| Crystal | Symmetry | Case | expt. | Functional | Remark | Result |
|---|---|---|---|---|---|---|
| monoclinic Bi3 Ca2 Zn2 | C2/m | (001) slab, Ca termination above Bi | - | r2SCAN+rVV10 | - | work function 4.00 eV |
| monoclinic C5 Ti5 W1 | C2/m | - | - | r²SCAN | - | PDOS(EF) of titanium 3d orbitals per eV per atom of Ti 0.68; PDOS(EF) of tungsten 5d orbitals per eV per atom of W 0.31; PDOS(EF) of carbon 2p orbitals per eV per atom of C 0.12 |
| trigonal ordered Si₀.₅Ge₀.₃₇₅Sn₀.₁₂₅ | P3m1 | - | - | MACE-MPA-0 (machine-learned potential) | - | enthalpy of formation 0.07 eV per atom |
| tetragonal Lu1 O8 Si2 Ta1 | I4̄m2 | Vac_Si⁰ center (site 2 of 2), supercell size: 36 atoms | - | HSE06 | - | theoretical largest gap near EF 3.758 eV; theoretical energy gap between occupied and unoccupied states 3.758 eV |
| film of crystalline Ta₃AlC₄ on Al₂O₃, interfacial oxygen 7 nm⁻² | - | - | - | r2SCAN with HSE06 band edges | a learned potential made the glass; doubtful | p-SBH 4.227 eV |
| B1 strontium sulfide | - | - | - | r2SCAN+rVV10 | - | stiffness coefficient c11 126 GPa; stiffness coefficient c12 18.4 GPa; stiffness coefficient c44 27.4 GPa |
| FeTiF6 | C2 | - | - | HSE06 | - | theoretical smallest direct gap 2.32 eV |
| SrZn2Sn2 | C2/m | - | - | r²SCAN | - | bulk modulus B 52 GPa |
| cubic N1 Ni8 | Fm3̄m | - | - | PBEsol+DMFT | - | maximum PM-phase persistent d-shell moment 0.551 Bohr magnetons; maximum short-time (τ = 0) d-shell moment 1.060 Bohr magnetons; quasiparticle mass enhancement factor m*/mb 2.396 |
| RhPt6Au | P4/mmm | - | - | r²SCAN | - | resistivity–mean free path product along the worst axis 8.87 ×10⁻¹⁶ Ω m²; spin polarization of the current 21 % |
| Rb4As2O7 | C2 | - | - | HSE06 | - | theoretical smallest direct gap 5.47 eV; theoretical energy gap including spin-orbit interaction 5.45 eV |
| MgTiNi2Bi2 | I-42d | at 300 K | - | r²SCAN | - | median mean free path of heat-carrying phonons 62 nm; median group speed of heat-conducting phonon modes 2.2 km s⁻¹; median phonon lifetime (heat-carrying modes) 24 ps |
| orthorhombic Sc3 Se2 | Pnma | - | - | r²SCAN | metallic, and in good metals electrons carry most of the heat | Pugh's ductility index (B/G) 1.52; longitudinal elastic wave velocity (vl) 5.87 km s⁻¹; vt 3.48 km s⁻¹; average speed of sound 3.85 km s⁻¹; Debye temperature θD 422 K; minimum lattice thermal conductivity 0.97 W/mK |
| orthorhombic Pt3 Si5 Y2 | Ibam | - | - | r²SCAN | - | EFG Vzz (Y) -4.73 ×10²¹ V/m²; ηQ(Y) 0.33 |
| P4/mmm TiAlN2(001) [rock salt (100)] on Fm-3m SrO(100) | - | - | - | r2SCAN+rVV10 | - | minimum atom–atom distance between film and substrate 1.84 Å; interfacial dipole energy 2.12 eV |
| corundum-type titanium(III) oxide | R3̄c | - | band gap 0.2 eV (corundum, approximate, semiconducting phase below 390 K) | HSE06 | doubtful | theoretical E_gap 0.39 eV |
| triclinic Ca1 Cl8 Pb1 Sn2 | P1̄ | - | - | r2SCAN+rVV10 | - | hull distance 51 meV/atom; cohesive energy Ec 3.52 eV per atom; density 3.63 g/cm3; SOC-corrected formation energy -1.595 eV per atom |
| trigonal Al3 Ga1 In2 N6 | P31m | - | - | PBEsol | - | static dielectric constant ε0 10.3 |
| monoclinic Cs3 Pm1 Pr2 S6 | C2/m | Mn_Pm center | - | r2SCAN+rVV10 with HSE06 band edges | - | ZPL (e⁻ capture at q = 0) 1.64 eV |
| RbCd4AsP2 | R-3m | - | - | r2SCAN+rVV10 | - | enthalpy of formation -0.31 eV per atom |
| hexagonal LiPd (101̄1) on orthorhombic Mo₂C (101) | - | - | - | r2SCAN+rVV10 | - | work per unit area to separate the interface into two free surfaces 2.96 J m-2; minimum atom–atom distance between film and substrate 2.10 Å; contact potential difference (CPD) -0.34 eV |
| orthorhombic B2 Cr3 W1 | Fmm2 | - | - | r²SCAN | - | plasma frequency 3.52 eV; RMS Fermi velocity 2.63 ×10⁵ m/s; figure of merit ρ0λ 11.5 ×10⁻¹⁶ Ω m²; lowest plasma frequency ωp 3.02 eV; Drude plasma energy (maximum over directions) 4.34 eV; product of bulk resistivity and mean free path (ρ0λ) along the optimal axis 7.61 ×10⁻¹⁶ Ω m² |
| amorphous Se₅₆Ge₄₄ | - | - | - | r2SCAN+rVV10 | a learned potential made the glass | density 4.62 g/cm3 |
| rhombohedral C4 Mg3 O12 Sr1 | R32 | - | - | r²SCAN | - | Fröhlich polaron constant α of conduction electrons 7.10; average LO phonon energy 44 meV |